Simulation summary

We ran r2SCAN on wurtz-kesterite Cu2ZnSnS4 and found that its volume of the conventional unit cell is 317.4 Å³ and its number of formula units Z is 2.

When Zr2BS [P6_3/mmc] is calculated with PBE, the volume of the conventional unit cell is 132.0 Å³, the number of atoms in the cell is 8 and the volume per atom is 16.50 Å³.

We ran r2SCAN+rVV10 on (H2OCl)(SO3Cl) [Cm] and found that its volume of the conventional unit cell (Z = 2) is 255.8 Å³ and its volume per atom is 14.21 Å³.

When Na6VMn2F18 [P-3m1] is calculated with PBE+U, the volume of the conventional unit cell (Z = 1) is 373.7 Å³.